First-principles data

r²SCAN+rVV10 with HSE06 band edges gives a cubic copper(100)/cubic barium selenide (100) Schottky contact (remark: this method failed a lab check: a barrier's change between two metals on one substrate) an electron barrier of 0.500 eV and a hole barrier of 2.17 eV. r²SCAN with HSE06 band edges predicts that indium arsenide (110) contacted by platinum digermanide (remark: this method failed a lab check: a barrier's change between two contacts on one III–V crystal; this method failed a lab check: a barrier's change between two nitrides or other such compounds on Si or Ge) has an electron barrier of -0.24 eV and a hole barrier of 0.49 eV. r²SCAN+rVV10 with HSE06 band edges gives a hexagonal palladium monotelluride (101̄1)/orthorhombic tetraindium tritelluride (100) Schottky contact (remark: this method failed a lab check: a barrier's change between two metals on one substrate) an electron barrier of 0.33 eV and a hole barrier of 0.14 eV. r²SCAN+rVV10 with HSE06 band edges predicts that chromium(110)/orthorhombic perovskite-structured lanthanum scandate (001) has an electron barrier of 1.24 eV. r²SCAN with hybrid band edges predicts that the a-Sc₀.₇Al₀.₃O₀.₉₁N₀.₃₉/gallium nitride heterojunction (remark: a learned potential made the glass; this method failed a lab check: barrier for electrons) has an electron barrier of 1.271 eV. r²SCAN+rVV10 with HSE06 band edges predicts that monolayer WSe2 on Re(10-10) (remark: this method failed a lab check: a barrier's change between two contacts, against spectra) has an electron barrier of 0.753 eV and a hole barrier of 0.996 eV. r²SCAN+rVV10 with HSE06 band edges predicts that P-6m2 WN(10-10) on R3m InSe(0001) (remark: this method failed a lab check: a barrier's change between two metals on one substrate) has an electron barrier of 0.519 eV and a hole barrier of 0.605 eV. r²SCAN+rVV10 with HSE06 band edges gives a tetragonal CoPt(001)/orthorhombic GeAsSe(001) Schottky contact (remark: this method failed a lab check: a barrier's change between two metals on one substrate) an electron barrier of 1.30 eV and a hole barrier of 0.97 eV. r²SCAN+rVV10 with HSE06 band edges gives a cubic iron(110)/cubic barium fluoride (110) Schottky contact (remark: this method failed a lab check: a barrier's change between two metals on one substrate) an electron barrier of 2.50 eV and a hole barrier of 6.33 eV. r²SCAN with HSE06 band edges predicts that silicon(111) contacted by pentatitanium trisilicide, with interfacial Au (remark: this method failed its lab check) has an electron barrier of 0.39 eV and a hole barrier of 0.73 eV. r²SCAN+rVV10 with HSE06 band edges predicts that a cubic LaMg₂(100)/orthorhombic AlGaN₂(010) [wurtzite (10-10)] Schottky contact (remark: this method failed a lab check: a barrier's change between two metals on one substrate) has an electron barrier of 2.23 eV and a hole barrier of 2.16 eV. r²SCAN+rVV10 with HSE06 band edges predicts that a hexagonal lutetium(0001)/cubic gadolinium oxide (110) Schottky contact (remark: this method failed a lab check: a barrier's change between two metals on one substrate; 4f levels left out) has an electron barrier of 0.86 eV and a hole barrier of 4.53 eV. r²SCAN+rVV10 with HSE06 band edges gives W(110) on BeO(11−20) (wurtzite structure) an electron barrier of 5.01 eV. r²SCAN with HSE06 band edges gives gallium arsenide (110) contacted by VNi₃ (remark: this method failed its lab check) an electron barrier of 0.63 eV and a hole barrier of 0.59 eV. r²SCAN+rVV10 with HSE06 band edges predicts that a cubic PaAs(100)/orthorhombic barium titanate (100) Schottky contact (remark: this method failed a lab check: a barrier's change between two metals on one substrate) has an electron barrier of 0.323 eV and a hole barrier of 3.19 eV. Measurements on TiN on HfO2 find a Schottky barrier for electrons of 2.6 eV (polycrystalline ALD film). r²SCAN+rVV10 with HSE06 band edges gives titanium nitride (001)/hafnium oxide (1̄11) (baddeleyite type) an electron barrier of 1.41 eV.